First-principles data

[r2SCAN] AuCr2S4 [Fd-3m, No. 227]: elastic constant C11 = 119 GPa, elastic constant C12 = 84.7 GPa, elastic constant C44 = 31.7 GPa
[r2SCAN] Mg5Zn2 [C2/c, No. 15] (remark: elastically unstable): elastic constant C46 = 12.1 GPa
[r2SCAN] PtCu3 [I4/mmm, No. 139]: elastic constant C11 = 234 GPa, elastic constant C12 = 161 GPa, elastic constant C13 = 171 GPa, elastic constant C33 = 225 GPa, elastic constant C44 = 86.5 GPa, elastic constant C66 = 81.7 GPa
[r2SCAN] SrMgAgGe2 [I-4m2]: elastic constant C11 = 111 GPa, elastic constant C12 = 28.2 GPa, elastic constant C13 = 35.1 GPa, elastic constant C33 = 114 GPa, elastic constant C44 = 48.4 GPa, elastic constant C66 = 30.8 GPa
[r2SCAN+U] Zn2FeRh3O8 [R-3m, No. 166]: elastic constant C11 = 302 GPa, elastic constant C12 = 169 GPa, elastic constant C13 = 148 GPa, elastic constant C33 = 248 GPa, elastic constant C44 = 53.4 GPa, elastic constant C14 = 5.8 GPa
[r2SCAN+U] CoTaO4 [P2/c, No. 13]: elastic constant C44 = 105 GPa, elastic constant C55 = 126 GPa, elastic constant C66 = 112 GPa, elastic constant C15 = -17.2 GPa, elastic constant C25 = -42.0 GPa, elastic constant C35 = -57.4 GPa
[r2SCAN+rVV10] 1T-chromium disulfide: elastic constant C11 = 139 GPa, elastic constant C12 = 44.4 GPa, elastic constant C13 = 27.7 GPa, elastic constant C33 = 66.3 GPa, elastic constant C44 = 19.0 GPa, elastic constant C14 = -5.9 GPa
[r2SCAN] Zr10Al6O [P-31m, No. 162]: elastic constant C11 = 195 GPa, elastic constant C12 = 85.9 GPa, elastic constant C13 = 83.8 GPa, elastic constant C33 = 111 GPa, elastic constant C44 = 61.9 GPa, elastic constant C15 = 8.7 GPa